Computed values

rhombohedral InGa2Al4N7 [R3m]
functional: DFT (PBEsol)
unit-cell volume (hexagonal axes): 478.8 Å³
number of atoms in the cell: 42
volume per atom: 11.40 Å³

Co2Pd3Ni3 [Pm]
functional: DFT (PBEsol)
unit-cell volume: 96.93 Å³
number of atoms in the cell: 8

SnPbGe2 [Pmm2]
functional: PET-OMat-S (machine-learned potential)
unit-cell volume: 101.5 Å³
number of atoms in the cell: 4

L21-TiNi2Al
functional: HSEsol
unit-cell volume: 194.6 Å³
number of formula units Z: 4
volume per atom: 12.16 Å³

monoclinic Zn11Ni9Al2O22(OH)2 [C2/m]
functional: hybrid DFT (HSE06)
unit-cell volume (Z = 2): 898.6 Å³

tetragonal TaPd9Ga2 [I4/mmm]
functional: MACE-MPA-0 (machine-learned potential)
unit-cell volume (48 atoms): 736.5 Å³

monoclinic Na5InF8 [C2/m]
functional: DFT (PBEsol)
remark: doubtful: it relaxed to a cell whose proportions differ from the given one's by over 8%
unit-cell volume (Z = 2): 420.1 Å³

orthorhombic BeCd4SSe4 [Imm2]
functional: DFT (r2SCAN)
unit-cell volume (20 atoms): 509.8 Å³
volume per atom: 25.49 Å³

monoclinic K2S2O5 [P21/m]
functional: MACE-MPA-0 (machine-learned potential)
unit-cell volume (Z = 2): 342.9 Å³

monoclinic AuAgTe4 [P2/c]
functional: PET-MAD-S 1.6 (machine-learned potential)
unit-cell volume (12 atoms): 351.9 Å³
volume per atom: 29.33 Å³

K2Ag2SiGeO6 [C2]
functional: DFT (r2SCAN)
unit-cell volume: 347.7 Å³
number of atoms in the cell: 24

hexagonal EuB2O3F2 [P63cm]
functional: DFT (r2SCAN)
unit-cell volume (Z = 2): 158.1 Å³

orthorhombic USc2C3 [Immm]
functional: DFT (r2SCAN)
unit-cell volume (Z = 2): 165.2 Å³

ZrSnS3Se [Pmn21]
functional: r²SCAN+D3(BJ)-ATM
unit-cell volume: 291.7 Å³
number of formula units Z: 2
volume per atom: 24.31 Å³

CoIrGe2 [Pmn21]
functional: PET-OMat-S (machine-learned potential)
unit-cell volume (Z = 2): 118.8 Å³

hexagonal SnCdSe2 [P-6m2]
functional: rev-vdW-DF2
unit-cell volume (Z = 2): 266.9 Å³
volume per atom: 33.36 Å³

CaSnSiO5 [C2/c]
functional: PBE0
unit-cell volume: 393.0 Å³
number of formula units Z: 4
volume per atom: 12.28 Å³

TiMoGe4 [Pmn21]
functional: DFT (r2SCAN)
unit-cell volume: 194.5 Å³
number of formula units Z: 2

rhombohedral Sb2RuFeO6 [R3]
functional: DFT (PBEsol)
unit-cell volume (hexagonal axes, 30 atoms): 362.4 Å³
volume per atom: 12.08 Å³

trigonal BaSr2Sn3O9 [P-3m1]
functional: DFT (r2SCAN)
unit-cell volume (15 atoms): 205.3 Å³

rhombohedral MgNSe3 [R-3]
functional: r²SCAN+D3(BJ)
unit-cell volume (hexagonal axes, Z = 6): 600.5 Å³

trigonal Nb7S8 [P3m1]
functional: DFT (r2SCAN)
unit-cell volume: 253.8 Å³
number of atoms in the cell: 15
volume per atom: 16.92 Å³

TaPt [Cmcm]
functional: EAM (force field)
unit-cell volume: 136.3 Å³
number of atoms in the cell: 8

hexagonal BaCuP [P63/mmc]
functional: DFT (PBE)
unit-cell volume: 141.6 Å³
number of atoms in the cell: 6